DFT results

1. Co2AsPS2 in Pm, monoclinic: PET-OMat-S (machine-learned potential) volume of the conventional unit cell 85.77 Å³, number of atoms in the cell 6
2. Hf3P2 in P-3m1: r²SCAN unit-cell volume (5 atoms) 95.90 Å³
3. orthorhombic tridymite (SiO2) in C2221: MACE-MPA-0 (machine-learned potential) conventional cell volume (Z = 8) 379.2 Å³
4. Ta2VW3 in Cmmm: PBEsol unit cell volume 189.7 Å³, number of formula units Z 2
5. spherocobaltite (cobalt(II) carbonate): MACE-MPA-0 (machine-learned potential) unit-cell volume (hexagonal axes, Z = 6) 294.3 Å³
6. Ba3SrTaNbS9 in P3m1, trigonal: PBEsol volume of the unit cell 398.9 Å³, number of formula units Z 1
7. CdHgSeTe in P3m1, trigonal: LDA unit-cell volume (4 atoms) 120.9 Å³
8. In4Te2SeS in R3m, rhombohedral: PET-OMat-S+D3(BJ) (machine-learned potential) unit cell volume (hexagonal axes) 752.0 Å³, number of formula units Z 3
9. CoNiCu6 in P4/mmm, tetragonal: PBEsol volume of the conventional unit cell 88.85 Å³, number of atoms in the cell 8
10. Nb2SeO6 in P2: r2SCAN+rVV10 conventional cell volume 992.2 Å³, number of formula units Z 8
11. Pt3In in I4/mmm, tetragonal: HSEsol+SOC unit cell volume (16 atoms) 252.0 Å³
12. Li2Fe2SiO6 in C222: r2SCAN+U volume of the unit cell (Z = 2) 302.9 Å³, volume per atom 13.77 Å³